First-principles data

TlSbF6 (thallium hexafluoroantimonate) [R-3] was studied in optB86b-vdW, where its net magnetic moment per formula unit equals 0.00 μB.